First-principles data

Rh<sub>8</sub>ReNb<sub>7</sub> [C2/m], far pair / GGA-PBEsol (remark: doubtful) / defect–defect interaction energy (negative if attractive) 0.181 eV